Calculated properties

r2SCAN meta-GGA gives YIrAs (space group I41md) an E_f of -1.11 eV atom⁻¹.